Within r²SCAN+rVV10, beta-GaO₂H is found to have a unit cell volume (Z = 2) of 62.40 Å³. Within hybrid DFT (HSE06), Ru₃Cu₃NbTa in P4mm is found to have a volume of the unit cell of 112.5 Å³, a number of formula units Z of 1 and a volume per atom of 14.07 Å³.